With DFT (r2SCAN), we obtain for Ti2NiSi2 (C2/m, monoclinic) an EFG Vzz (Ni) of 1.95 ×10²¹ V/m², an asymmetry parameter η of the Ni EFG tensor of 0.43, a size of the Ni NMR quadrupolar coupling CQ of 7.64 MHz and a highest NQR transition frequency for Ni of 3.94 MHz.
Calculations on Mg2Pt5B (I4mm, tetragonal) with DFT (r2SCAN) yield an EFG Vzz (Mg) of 1.68 ×10²¹ V/m², an asymmetry parameter η of the Mg EFG tensor of 0.01, a size of the Mg NMR quadrupolar coupling CQ of 8.08 MHz, a highest NQR transition frequency for Mg of 2.42 MHz, an EFG Vzz (B) of 1.36 ×10²¹ V/m² and an asymmetry parameter η of the B EFG tensor of 0.00.